PBE+U predicts that CaMg4La [F-43m] has a volume of the unit cell (24 atoms) of 679.0 Å³ and a volume per atom of 28.29 Å³.
r²SCAN predicts that ZrHf [P-6m2, hexagonal] has a volume of the unit cell of 45.84 Å³ and a number of formula units Z of 1.
SOGGA11 predicts that BaScZn4 [Pmmm] has a volume of the unit cell (Z = 1) of 142.1 Å³ and a volume per atom of 23.68 Å³.
GGA-PBEsol predicts that MnS [R-3m, rhombohedral] has a volume of the unit cell (hexagonal axes, Z = 3) of 95.67 Å³.
r²SCAN gives Sc6SbAs3Se2 [C2, monoclinic] a volume of the unit cell of 510.7 Å³, a number of formula units Z of 2 and a volume per atom of 21.28 Å³.
r²SCAN predicts that Ga2Ag9Sr3 [Immm, orthorhombic] has a volume of the unit cell of 627.8 Å³ and a number of atoms in the cell of 28.
r²SCAN gives ScMgNO [P4/mmm, tetragonal] a volume of the unit cell (Z = 1) of 42.28 Å³.
r2SCAN+rVV10 gives Na2MgSnSe4 [P4/nbm] a volume of the unit cell of 390.2 Å³ and a number of atoms in the cell of 16.
GGA-PBEsol gives InAgTi [P63/mmc, hexagonal] a volume of the unit cell (6 atoms) of 108.7 Å³ and a volume per atom of 18.12 Å³.
r²SCAN predicts that AlAuPdZr [P63mc, hexagonal] has a volume of the unit cell (Z = 2) of 141.6 Å³.
r2SCAN+rVV10 predicts that TaLi4O4F [C2/m, monoclinic] has a volume of the unit cell of 691.2 Å³ and a number of formula units Z of 8.
vdW-DF2 gives Al4N3P [Amm2, orthorhombic] a volume of the unit cell (Z = 2) of 213.2 Å³.